Simulation summary

formula; symmetry; method; conventional cell volume [Å³]; number of formula units Z
SnSi2Ge3; Cm; GFN1-xTB (tight binding); 293.2; 2